DFT results

CeCdPa2O8 (space group I-4m2) by r²SCAN → formation energy -3.43 eV/atom
orthorhombic Cu3VSe2S2 (space group Cmm2), positive charge carriers (holes) by HSE06+SOC → highest power factor over relaxation time (with a coefficient of at least 100 microvolt per K, 300 K) 12 ×10¹⁰ W/(m K² s)
triclinic C40H28N2NiO6 (space group P-1) by r2SCAN+rVV10 shifted to the HSE06 gap → theoretical onset above band gap 0.09 eV, onset of direct absorption at 10 per μm 2.53 eV, direct absorption at 589 nm 0.00 per μm, efficiency of an ideal solar cell 0.5 μm thick by direct absorption 17.5 %
orthorhombic Ag2CoGaF7 (space group Imma) by r2SCAN+U → electron effective mass 0.53 m_e